Calculated properties

| compound | space group | functional | result |
|---|---|---|---|
| AgHfPdRh | Pmmm | optPBE-vdW | unit cell volume (Z = 1) 66.02 Å³ |
| LaO₆RhTe | P312 | r²SCAN+rVV10 | unit cell volume 122.1 Å³; number of formula units Z 1 |
| N₂Pb₄Se | Cmcm | DFT (PBEsol) | unit cell volume 611.7 Å³; number of formula units Z 4 |
| Ca₂CuGe₂Ni₃ | P3m1 | SevenNet-0 (machine-learned potential) | unit cell volume 144.2 Å³; number of atoms in the cell 8 |
| Zr2PS2 | C2/m | DFT (LDA) | unit cell volume (10 atoms) 195.4 Å³ |
| NbS3-HP | P21/m | r²SCAN+rVV10 | unit cell volume (24 atoms) 452.6 Å³; volume per atom 18.86 Å³ |
| Co₂FeMn₄Pt | P4/nmm | DFT (r2SCAN) | unit cell volume 210.6 Å³; number of formula units Z 2; volume per atom 13.16 Å³ |
| CNNi₂ | P4/mmm | DFT (r2SCAN) | unit cell volume (Z = 1) 33.02 Å³ |